tetragonal YBi2O4I in P4/mmm, tetragonal | r2SCAN+rVV10 | cell volume V 145.4 Å³ | number of formula units Z 1